Compound, Space group, Functional, Result
Ag2ZnAuF6, P-1, DFT (r2SCAN), effective mass mn* for electrons 15° away from [10−1] 1.4 m_e; effective mass mn* for electrons 8° away from [101] 8.6 m_e
KFePO4, P21/c, r2SCAN+U, effective mass of electrons at an angle of 5° to the crystallographic c axis 11 m_e; electron mass parallel to the b-axis 12 m_e; electron eff. mass (5° off the (100) normal) 12 m_e
Mn2Rb3I2Cl5, I4/mmm, r2SCAN+U+rVV10, effective mass of electrons in the (001) plane 0.97 m_e; c-axis electron effective mass 15 m_e
VCs2Br4Cl2, Fmmm, r2SCAN+U+rVV10, a-axis electron effective mass 2.0 m_e; electron mass parallel to the b-axis 2.4 m_e; c-axis electron effective mass 5.3 m_e
C12H16OSi, P21, r2SCAN+rVV10, electron mass parallel to the b-axis 3.6 m_e; electron eff. mass (2° off the (100) normal) 11 m_e; effective mass of electrons at an angle of 2° to the crystallographic c axis 24 m_e
Mo2YCsO8, P2/c, DFT (r2SCAN), electron effective mass perpendicular to the ab plane 2.3 m_e; electron mass parallel to the b-axis 2.4 m_e; a-axis electron effective mass 23 m_e
MgCdSe2, Pmn21, r2SCAN+rVV10, electron mass parallel to the b-axis 0.13 m_e; a-axis electron effective mass 0.17 m_e; c-axis electron effective mass 0.18 m_e
PaFeBiO5, C2/c, r2SCAN+U, electron eff. mass (18° off the (100) normal) 1.3 m_e; effective mass of electrons at an angle of 18° to the crystallographic c axis 3.9 m_e; electron mass parallel to the b-axis 6.1 m_e
C14H9BrN4O, C2/m, r2SCAN+rVV10, c-axis electron effective mass 0.88 m_e; electron mass parallel to the b-axis 3.8 m_e
Ag2CsPSe4, I222, r2SCAN+rVV10, c-axis electron effective mass 0.58 m_e; electron mass parallel to the b-axis 0.84 m_e; a-axis electron effective mass 1.5 m_e
TaTlOBr2Cl2, C2, r2SCAN+rVV10, c-axis electron effective mass 0.44 m_e; electron mass parallel to the b-axis 1.2 m_e
Y2OSeF2, P63/m, DFT (r2SCAN), effective mass of electrons in the (001) plane 5.7 m_e; c-axis electron effective mass 1.6 m_e
C15H15Cl2N3O4, P-1, r2SCAN+rVV10, me* at 25° from a 3.2 m_e; effective mass of electrons at an angle of 4° to the crystallographic c axis 5.8 m_e
SnScAuS3, Cmcm, DFT (r2SCAN), electron mass parallel to the b-axis 0.32 m_e; a-axis electron effective mass 0.42 m_e; c-axis electron effective mass 0.58 m_e
TiAg3Y3S8, R-3m, DFT (r2SCAN), effective mass of electrons in the (001) plane 1.9 m_e; c-axis electron effective mass 3.6 m_e
ordered In0.5Ga0.5Br, P21/m, r2SCAN+rVV10, electron mass parallel to the b-axis 0.17 m_e; c-axis electron effective mass 0.29 m_e; conduction-band effective mass along the bc-plane normal 0.43 m_e